DFT results

Calculations on BaSmCuS3 [Cmcm] with r²SCAN yield a unit cell volume of 574.8 Å³ and a number of atoms in the cell of 24.
With MACE-MPA-0 (machine-learned potential), we obtain for ZrNiSi2 [Pmn2_1] a unit-cell volume (Z = 2) of 114.3 Å³ and a volume per atom of 14.28 Å³.